Calculated properties

compound & symmetry & theory & result \\
\hline
hexagonal InNiTi & P$\bar{6}$2m, No. 189 & MACE-MPA-0 (machine-learned potential) & unit cell volume (9 atoms) 144.9 Å³ \\
tetragonal NbScGe & P4/nmm, No. 129 & r2SCAN+D3(BJ) & conventional cell volume 112.1 Å³; number of atoms in the cell 6; volume per atom 18.68 Å³ \\
tetragonal PtW & P4/nmm, No. 129 & LDA & unit cell volume (4 atoms) 60.07 Å³ \\
intermetallic MoTc$_{2}$Ga & Fm$\bar{3}$m & PBEsol & cell volume 228.8 Å³; number of formula units Z 4 \\
CdAlSbS & Pca21 & r2SCAN+rVV10 & unit cell volume 427.2 Å³; number of formula units Z 4 \\
monoclinic AlScO$_{3}$ & P2$_{1}$/m, No. 11 & r2SCAN & cell volume V (Z = 2) 118.4 Å³ \\
rhombohedral Rh$_{3}$CuLi$_{2}$S$_{6}$ & R$\bar{3}$, No. 148 & HSE06 & volume of the unit cell (hexagonal axes) 553.9 Å³; number of formula units Z 3; volume per atom 15.39 Å³ \\
hexagonal CoO & - & r2SCAN+U & cell volume V 47.76 Å³; number of atoms in the cell 4; volume per atom 11.94 Å³ \\